When Al₆Zn in Cmcm is calculated with r2SCAN, the spectral width of the hyperbolic regime is 0.00 eV and the mean interband ε″ (800–2500 nm) is 136.
When CaY3Rh8 in R3m is calculated with r2SCAN, the spectral width of the hyperbolic regime is 0.00 eV and the mean interband ε″ (800–2500 nm) is 57.
When AlGe₃La₂ in Pmm2 is calculated with r2SCAN, the spectral width of the hyperbolic regime is 0.00 eV and the mean interband ε″ (800–2500 nm) is 50.
When Nb₂V₄W₅ in P-1 is calculated with r2SCAN, the spectral width of the hyperbolic regime is 0.00 eV and the mean interband ε″ (800–2500 nm) is 44.
When InLa₃Sn₆ in Cmmm is calculated with r2SCAN, the spectral width of the hyperbolic regime is 0.00 eV and the mean interband ε″ (800–2500 nm) is 44.
We ran r2SCAN on Sr2Ir3CuSn4 in P-4m2 and found that its spectral width of the hyperbolic regime is 0.00 eV and its mean interband ε″ (800–2500 nm) is 41.
We ran r2SCAN on Al₈BC₅ in R-3m and found that its spectral width of the hyperbolic regime is 0.22 eV and its mean interband ε″ (800–2500 nm) is 7.7.
When ordered PdIn₀.₂Al₀.₈ in P4/mmm is calculated with r2SCAN, the spectral width of the hyperbolic regime is 0.00 eV and the mean interband ε″ (800–2500 nm) is 8.4.
We ran r2SCAN on Ca8Mg2Pt in C2/m and found that its spectral width of the hyperbolic regime is 0.00 eV and its mean interband ε″ (800–2500 nm) is 29.
We ran r2SCAN on Ge₃LiPt₄Sr₂ in P-4m2 and found that its spectral width of the hyperbolic regime is 0.00 eV and its mean interband ε″ (800–2500 nm) is 32.
We ran r2SCAN on Ge₄Pd₄Pt₅ in I4/m and found that its spectral width of the hyperbolic regime is 0.00 eV and its mean interband ε″ (800–2500 nm) is 42.
We ran r2SCAN on Al₁₃Sr₇ in P-3m1 and found that its spectral width of the hyperbolic regime is 0.00 eV and its mean interband ε″ (800–2500 nm) is 38.